Computed values

formula & symmetry & system & theory & result \\
\hline
SrMgSn2Se4 & Cmmm & - & r²SCAN & longest Sn–neighbour distance in the first coordination sphere 2.983 Å \\
SnS (tin(II) sulfide) & P2$_{1}$/m & -2% biaxial strain parallel to (001) & r2SCAN+rVV10 & longest Sn–neighbour distance in the first coordination sphere 3.089 Å; out-of-plane strain normal to (001) 1.313 % \\